TlVO2(SO4)·3H2O in P21, electrons
functional: r²SCAN + SOC
remark: The electrons are so heavy that they may hop rather than move in bands, which the calculation assumes
Seebeck coefficient at 300 K (doping 1e+18 per cm³): -747 μV/K
Seebeck coefficient at 300 K (doping 1e+19 per cm³): -548 μV/K
Seebeck coefficient at 300 K (doping 1e+20 per cm³): -351 μV/K
Seebeck coefficient at 300 K (doping 1e+21 per cm³): -156 μV/K

I4/mmm Y2BiO2(101) on Fm-3m Cs2ZrCl6(100)
functional: r²SCAN+rVV10
shortest distance across: 2.86 Å
interface dipole: 0.05 eV

(001) P4 Ti7 surface in C2/m, Ti-terminated, with TiP beneath
functional: r2SCAN
work function: 3.55 eV

Bi1 Sb1 Te3 in P2$_1$/m
functional: BLYP+D3
volume: 37.7 Å³ per atom

Br6 In1 Rb1 Sn1 in P312
functional: vdW-DF-cx
formation energy: -1.36 eV per atom

Br6 Mg1 Rb1 Ti1 in C2/c
functional: r²SCAN+U+rVV10 shifted to the HSE06 gap
refractive index at long wavelengths: 1.79
electronic permittivity: 3.19
refractive index at 589 nm: 1.84
birefringence at long wavelengths: 0.026
birefringence at 589 nm: 0.033
onset of direct absorption at 1 per μm: 3.80 eV

Ni1 Ru3 Si4 in R3
functional: PBEsol
formation energy: -0.66 eV per atom

4H-Ge in P63/mmc
functional: r2SCAN
formation energy: 0.00 eV per atom

C$_{12}$H$_{32}$Br$_2$CuO$_{10}$ in P$\bar{1}$
functional: r²SCAN+rVV10
Curie Weiss temperature: -2.2 K

2D heterostructure ZrSe$_2$/WS$_2$
functional: r²SCAN+rVV10 with HSE06 band edges
remark: this method failed a lab check: barrier for holes
hole barrier from the lower sheet into the upper: 0.117 eV

AgP2O6 in Cmcm
functional: r²SCAN and HSE06
strongest infrared line: 1183 cm-1
strongest infrared line's intensity: 2604 km/mol
total infrared intensity: 9574 km/mol
highest polar longitudinal frequency: 1312 cm-1

V2ZnAl in P4/mmm
functional: r²SCAN + SOC
orbital moments (spins along c, V): -0.019 μB
orbital moments (spins along a, V): -0.017 μB